At the r2SCAN meta-GGA level, a dilute Sn solute in B2 MnNi [Pm-3m] (remark: it replaces Mn) shows a dissolution energy at saturation of 0.54 eV and a ΔV of 5.8 Å³ per solute atom.